Calculated properties

crystal; space group; theory; result
SrTa2Cl12; P-4; r2SCAN+rVV10; cell volume (15 atoms) 418.6 Å³
half-Heusler ZrCoSb; -; r2SCAN+rVV10; unit cell volume (12 atoms) 221.2 Å³